Formula  Space group  Functional  Volume [Å³/atom]
MnRu16Si15  No. 225  r2SCAN  12
La2LuRhO6  No. 14  r2SCAN  13
Sr2AlVO5  No. 46  r²SCAN+U  13
CsNpVI6  P312  r²SCAN+U+rVV10  48
CsTmS2  R-3m  rev-vdW-DF2  28
InGeO3  No. 162  r2SCAN  15
Na2H2Cl3F  Pm  PBEsol  19
SrO4Br2  Ccce  r²SCAN+D3(BJ)  17